First-principles data

compound, symmetry, theory, remark, result
orthorhombic RuCrP, "Pnma, orthorhombic", r2SCAN meta-GGA, -, hull distance 0.0 meV per atom; atomization energy per atom 5.02 eV/atom; density 7.63 g/cm³
monoclinic AlGa2AsTe3, "Cm, monoclinic", r2SCAN+rVV10 and r2SCAN, signs depend on the cell's orientation, "piezoelectric polarisation per unit strain, e31 -0.13 C/m2; piezoelectric polarisation per unit strain, e32 -0.13 C/m2; piezoelectric polarisation per unit strain, e33 -0.13 C/m2; piezoelectric polarisation per unit strain, e35 0.02 C/m2"